formula & space group & functional & remark & result \\
\hline
chalcopyrite CdSnP2 & - & HSE06 with spin–orbit coupling & - & Seebeck tensor component Saa at 900 K without doping -417 μV/K; undoped c-axis Seebeck coefficient at 900 K -420 μV/K \\
Cu2CdSiTeS3 & Cm & HSE06 with spin–orbit coupling & - & S_undoped(900 K) -545 μV/K \\
Ba3In2O5Te & P4/mmm & r2SCAN with spin–orbit coupling & The undoped crystal's own electrons and holes change the coefficient by 10 μV/K or more up to 10¹⁹ per cm³ at 300 K, up to 10²⁰ at 600 K and up to 10²⁰ at 900 K, and the second set's often at heavier doping and lower temperature too. Those values, of which some even have their sign reversed, hang on the gap, and on giving electrons and holes the same relaxation time. r2SCAN usually makes a gap too narrow. HSE06 gives these bands a gap of 0.42 eV & S_undoped(300 K) -58 μV/K; S_undoped(600 K) -65 μV/K; S_undoped(900 K) -64 μV/K \\
strontium yttrium copper selenide SrYCuSe3 & Cmcm & r2SCAN with spin–orbit coupling & - & S_undoped(600 K) -304 μV/K; S_undoped(900 K) -267 μV/K \\